{"formula": "Au4AgCu5", "sg": "P4/mmm", "xc": "DFT (r2SCAN)", "theoretical band gap [eV]": 0.00}
{"formula": "Be3ZnTe4", "sg": "P-43m", "xc": "hybrid DFT (HSE06)", "theoretical band gap [eV]": 2.71}